Within r2SCAN+rVV10, tetragonal ScTiH₄ (scandium titanium hydride) (P4/mmm) is found to have a spin polarisation of the current, negative for the minority spin of 0.00 %, a root-mean-square Fermi velocity of 3.19 10⁵ m/s, a lowest plasma frequency of any direction of 1.32 eV, a resistivity times mean free path of 72.9 10⁻¹⁶ Ω m², a resistivity times mean free path, along the best axis of 51.1 10⁻¹⁶ Ω m² and a resistivity times mean free path, along the worst axis of 92.6 10⁻¹⁶ Ω m².

Zr₂AlN MAX phase was studied in r²SCAN, where its spin polarisation of the current, negative for the minority spin equals 0.00 %, its lowest plasma frequency of any direction equals 3.77 eV, its highest plasma frequency of any direction equals 4.27 eV, its resistivity times mean free path equals 16.1 10⁻¹⁶ Ω m², its resistivity times mean free path, along the best axis equals 15.8 10⁻¹⁶ Ω m² and its resistivity times mean free path, along the worst axis equals 16.6 10⁻¹⁶ Ω m².

Within r²SCAN, P-Ti₃AlC is found to have a spin polarisation of the current, negative for the minority spin of 0.00 %, a lowest plasma frequency of any direction of 3.14 eV, a highest plasma frequency of any direction of 3.14 eV, a resistivity times mean free path of 16.3 10⁻¹⁶ Ω m², a resistivity times mean free path, along the best axis of 16.3 10⁻¹⁶ Ω m² and a resistivity times mean free path, along the worst axis of 16.3 10⁻¹⁶ Ω m².

simple cubic barium bismuth oxide was studied in r2SCAN+rVV10, where its spin polarisation of the current, negative for the minority spin equals 0.00 %, its root-mean-square Fermi velocity equals 8.18 10⁵ m/s, its lowest plasma frequency of any direction equals 4.09 eV, its resistivity times mean free path equals 26.0 10⁻¹⁶ Ω m², its resistivity times mean free path, along the best axis equals 26.0 10⁻¹⁶ Ω m² and its resistivity times mean free path, along the worst axis equals 26.0 10⁻¹⁶ Ω m².

hexagonal BaNb₃S₆ (barium niobium sulfide) (P6̄2m) was studied in r²SCAN, where its spin polarisation of the current, negative for the minority spin equals 0.00 %, its lowest plasma frequency of any direction equals 0.45 eV, its highest plasma frequency of any direction equals 2.37 eV, its resistivity times mean free path equals 40.4 10⁻¹⁶ Ω m², its resistivity times mean free path, along the best axis equals 27.5 10⁻¹⁶ Ω m² and its resistivity times mean free path, along the worst axis equals 586.8 10⁻¹⁶ Ω m².

cubic RaRhP (radium rhodium phosphide) (P2₁3) was studied in r²SCAN, where its spin polarisation of the current, negative for the minority spin equals 0.00 %, its lowest plasma frequency of any direction equals 2.26 eV, its highest plasma frequency of any direction equals 2.26 eV, its resistivity times mean free path equals 40.8 10⁻¹⁶ Ω m², its resistivity times mean free path, along the best axis equals 40.8 10⁻¹⁶ Ω m² and its resistivity times mean free path, along the worst axis equals 40.8 10⁻¹⁶ Ω m².

Within r²SCAN, cubic KSrSi₂O₆ (Fm3̄m) is found to have a spin polarisation of the current, negative for the minority spin of 0.00 %, a lowest plasma frequency of any direction of 2.61 eV, a highest plasma frequency of any direction of 2.61 eV, a resistivity times mean free path of 18.8 10⁻¹⁶ Ω m², a resistivity times mean free path, along the best axis of 18.8 10⁻¹⁶ Ω m² and a resistivity times mean free path, along the worst axis of 18.8 10⁻¹⁶ Ω m².

Within r2SCAN+rVV10, tetragonal KCo₂As₂ (potassium cobalt arsenide) (I4/mmm) is found to have a spin polarisation of the current, negative for the minority spin of 0.00 %, a root-mean-square Fermi velocity of 4.60 10⁵ m/s, a lowest plasma frequency of any direction of 1.53 eV, a resistivity times mean free path of 23.0 10⁻¹⁶ Ω m², a resistivity times mean free path, along the best axis of 16.6 10⁻¹⁶ Ω m² and a resistivity times mean free path, along the worst axis of 101.0 10⁻¹⁶ Ω m².